Computed values

Calculations on La₅InSe₄ in I4/m with r²SCAN yield a unit cell volume of 599.1 Å³ and a number of atoms in the cell of 20. Calculations on Nb₂MnCoSb₂ in R3m with SevenNet-0 (machine-learned potential) yield a cell volume V (hexagonal axes, Z = 3) of 322.2 Å³. With r²SCAN, we obtain for Co₄S₅ in I-4 a volume of the unit cell of 329.0 Å³ and a number of atoms in the cell of 18. Calculations on BaNi₂Sb₂ in C2/m with r2SCAN+rVV10 yield a unit cell volume (10 atoms) of 226.6 Å³. Calculations on PdAl4Si in I41/amd with PBEsol yield a unit cell volume of 415.5 Å³ and a number of atoms in the cell of 24. Calculations on Ti₃B₄ in Immm with SOGGA yield a unit cell volume (Z = 2) of 132.6 Å³. With PBE, we obtain for Lu₇Ir₂S₂ in Imm2 a volume of the unit cell of 495.7 Å³, a number of atoms in the cell of 22 and a volume per atom of 22.53 Å³. With r2SCAN+D3(BJ), we obtain for 1T-TiSe2 in P-3m1 a unit cell volume (3 atoms) of 65.40 Å³. Calculations on Ba₃NTe in P6₃/mmc with r2SCAN+rVV10 yield a unit cell volume of 314.7 Å³ and a number of formula units Z of 2. With EAM (force field), we obtain for FeAgCu2 in I-4m2 a conventional cell volume (Z = 2) of 108.9 Å³ and a volume per atom of 13.61 Å³. With HSE06, we obtain for Sr₆SnSiNF in F-43m a volume of the conventional unit cell (40 atoms) of 1103 Å³ and a volume per atom of 27.57 Å³. Calculations on SrZn in R-3m with r2SCAN+D3(BJ) yield a volume of the conventional unit cell (hexagonal axes, Z = 6) of 401.5 Å³. Calculations on Pd2In2Bi in P3m1 with PBE yield a unit cell volume (Z = 2) of 224.4 Å³. Calculations on Li2ScSiN3 in C2/m with r²SCAN yield a unit cell volume of 283.9 Å³ and a number of atoms in the cell of 28. Calculations on antiperovskite Mg₃NAs with r2SCAN+SOC yield a cell volume (5 atoms) of 74.29 Å³. Calculations on TlScSiSeS₃ in P2₁ with r²SCAN yield a unit cell volume of 335.3 Å³ and a number of atoms in the cell of 14.